{"compound": "Tl11AuPa4F32", "space_group": "P1, triclinic", "method": "PBE0", "enthalpy of formation [eV atom⁻¹]": -2.92}
{"compound": "amorphous Ti48La35Hf17 oxide", "method": "r²SCAN+rVV10", "remark": "a learned potential made the glass; this method failed its lab check; its conductivities tend to be low", "κ_AF(100 K) [W/m·K]": 0.393, "κ_AF(150 K) [W/m·K]": 0.551, "κ_AF(200 K) [W/m·K]": 0.669, "κ_AF(250 K) [W/m·K]": 0.756, "κ_AF(400 K) [W/m·K]": 0.896, "κ_AF(500 K) [W/m·K]": 0.939}
{"compound": "Fe5GaGe2", "space_group": "I4/mmm, tetragonal", "method": "r²SCAN, with independent particles", "imaginary refractive index k of the film at 365 nm": 2.26, "refractive index n of the film at 365 nm": 2.42}
{"compound": "ThAu4", "space_group": "C2/m", "method": "r²SCAN", "enthalpy of formation [eV atom⁻¹]": -0.57}
{"compound": "HgZnTe2", "space_group": "P-4m2", "system": "electrons", "method": "HSE06+SOC", "peak relaxation-time-normalized power factor at room temperature [×10¹⁰ W/(m K² s)]": 0.94, "peak relaxation-time-normalized power factor at 600 K [×10¹⁰ W/(m K² s)]": 2.8, "peak relaxation-time-normalized power factor at 900 K [×10¹⁰ W/(m K² s)]": 7.9}
{"compound": "C6H10CdCl4N2", "space_group": "P21/c, monoclinic", "method": "r²SCAN+rVV10", "hole effective mass at 2° from the normal to the bc plane [m_0]": 0.96, "b-axis hole mass m_h,b [m_0]": 1.9, "hole eff. mass (2° from c) [m_0]": 2.1}
{"compound": "ZrAgAu6", "space_group": "C2/m, monoclinic", "method": "r²SCAN", "elastic stiffness constant C46 [GPa]": 7.3}
{"compound": "LaNiRuSi2", "space_group": "I-4m2", "method": "r²SCAN", "σ_abs/V for a small spherical nanoparticle in water at λ = 400–700 nm [μm²/μm³]": 17, "σ_abs/V for a small spherical nanoparticle in water at λ = 700–1350 nm [μm²/μm³]": 7.4}
{"compound": "Fe7Ni5", "space_group": "C2/m", "system": "double counting: fixed, bands: r2scan, kelvin: 300", "method": "r²SCAN+DMFT at 300 K with a fixed double counting", "magnetic-ion share of the DMFT DOS at the gap edge where that share is smaller (0 if gapless or if a wide band sets the gap) [%]": 0.00}
{"compound": "La3YTi4O14", "space_group": "R-3m, rhombohedral", "method": "r²SCAN", "average QTAIM charge of La [e]": 2.15, "average QTAIM charge of Y [e]": 2.26, "average QTAIM charge of Ti [e]": 2.38, "average QTAIM charge of O [e]": -1.30}
{"compound": "copper containing dissolved calcium at 900 kelvin", "method": "r²SCAN", "free energy of solute segregation to grain boundaries [eV]": -1.30, "E_seg at the most stable site [eV]": -1.51, "volume misfit of the solute atom [Å³]": 14.2}
{"compound": "CuNiGe3O8", "space_group": "Cm, monoclinic", "system": "under biaxial strain of -2.25% in the (100) plane, other dimensions fixed", "method": "vdW-DF-C09", "magnetic moment [μ_B/atom]": 0.15}